1. InZnHfSc [#99]: r²SCAN field gradient Vzz (Sc) 0.84 ×10²¹ V/m², field gradient's asymmetry (Sc) 0.00, quadrupole coupling size (Sc) 4.47 MHz, highest NQR line (Sc) 0.958 MHz, field gradient Vzz (Hf) 16.2 ×10²¹ V/m², field gradient's asymmetry (Hf) 0.00
2. Rb2MnSnSe4 [Fddd]: r²SCAN+rVV10 field gradient Vzz (Rb) 2.39 ×10²¹ V/m², field gradient's asymmetry (Rb) 0.97, quadrupole coupling size (Rb) 7.73 MHz, highest NQR line (Rb) 4.43 MHz, field gradient Vzz (Mn) -0.47 ×10²¹ V/m², field gradient's asymmetry (Mn) 0.24
3. CaNi2H6 [P6/mmm]: r²SCAN field gradient Vzz (Ca) 0.45 ×10²¹ V/m², field gradient's asymmetry (Ca) 0.00, quadrupole coupling size (Ca) 0.445 MHz, highest NQR line (Ca) 0.095 MHz, field gradient Vzz (Ni) 9.43 ×10²¹ V/m², field gradient's asymmetry (Ni) 0.00
4. C18H20CuN2O4 [P-1]: r²SCAN+rVV10 field gradient Vzz (N) 9.20 ×10²¹ V/m², field gradient's asymmetry (N) 0.45, quadrupole coupling size (N) 4.55 MHz, highest NQR line (N) 3.92 MHz, field gradient Vzz (Cu) 3.65 ×10²¹ V/m², field gradient's asymmetry (Cu) 0.99
5. AgRhSrGe [#129]: r²SCAN field gradient Vzz (Ag) 13.0 ×10²¹ V/m², field gradient's asymmetry (Ag) 0.00, field gradient Vzz (Ge) -0.52 ×10²¹ V/m², field gradient's asymmetry (Ge) 0.00, quadrupole coupling size (Ge) 2.45 MHz, highest NQR line (Ge) 0.408 MHz
6. MoTa3 [#65]: r²SCAN field gradient Vzz (Mo) -0.75 ×10²¹ V/m², field gradient's asymmetry (Mo) 0.55, quadrupole coupling size (Mo) 0.401 MHz, highest NQR line (Mo) 0.114 MHz
7. TaSnNiO6 [#102]: r²SCAN+U field gradient Vzz (Ta) -26.2 ×10²¹ V/m², field gradient's asymmetry (Ta) 0.20, quadrupole coupling size (Ta) 2008 MHz, highest NQR line (Ta) 428 MHz
8. Al6Ga2Hf [#12]: r²SCAN field gradient Vzz (Hf) -13.4 ×10²¹ V/m², field gradient's asymmetry (Hf) 0.31, quadrupole coupling size (Hf) 1088 MHz, highest NQR line (Hf) 231 MHz, field gradient Vzz (Ga) 6.14 ×10²¹ V/m², field gradient's asymmetry (Ga) 0.18
9. C10H12CoNO7P [#2]: r²SCAN+rVV10 field gradient Vzz (N) -7.09 ×10²¹ V/m², field gradient's asymmetry (N) 0.16, quadrupole coupling size (N) 3.50 MHz, highest NQR line (N) 2.77 MHz, field gradient Vzz (Co) 9.79 ×10²¹ V/m², field gradient's asymmetry (Co) 0.61
10. LiK2RbH4 [#63]: r²SCAN field gradient Vzz (Rb) -2.02 ×10²¹ V/m², field gradient's asymmetry (Rb) 0.73, quadrupole coupling size (Rb) 6.51 MHz, highest NQR line (Rb) 3.54 MHz, field gradient Vzz (K) -0.94 ×10²¹ V/m², field gradient's asymmetry (K) 0.97
11. CsHgSbCl6 [P312]: r²SCAN+rVV10 field gradient Vzz (Cs) -4.19 ×10²¹ V/m², field gradient's asymmetry (Cs) 0.00, quadrupole coupling size (Cs) 0.348 MHz, highest NQR line (Cs) 0.075 MHz, field gradient Vzz (Sb) -0.099 ×10²¹ V/m², field gradient's asymmetry (Sb) 0.00
12. HfRhGa2 [Cmcm]: r²SCAN field gradient Vzz (Ga) 4.27 ×10²¹ V/m², field gradient's asymmetry (Ga) 0.16, quadrupole coupling size (Ga) 17.7 MHz, highest NQR line (Ga) 8.87 MHz
13. Fe3Co4Ga [P4/mmm]: r²SCAN field gradient Vzz (Co) 0.08 ×10²¹ V/m², field gradient's asymmetry (Co) 0.06, quadrupole coupling size (Co) 0.770 MHz, highest NQR line (Co) 0.165 MHz, field gradient Vzz (Ga) 0.28 ×10²¹ V/m², field gradient's asymmetry (Ga) 0.00
14. GaZn8 [#139]: r²SCAN field gradient Vzz (Ga) -0.67 ×10²¹ V/m², field gradient's asymmetry (Ga) 0.00, quadrupole coupling size (Ga) 2.79 MHz, highest NQR line (Ga) 1.39 MHz
15. Li4Sc3PuSe8 [R-3m]: r²SCAN field gradient Vzz (Sc) -0.49 ×10²¹ V/m², field gradient's asymmetry (Sc) 0.89, quadrupole coupling size (Sc) 2.60 MHz, highest NQR line (Sc) 0.511 MHz
16. InYTe2 [#166]: r²SCAN+rVV10 field gradient Vzz (Te) 4.69 ×10²¹ V/m², field gradient's asymmetry (Te) 0.00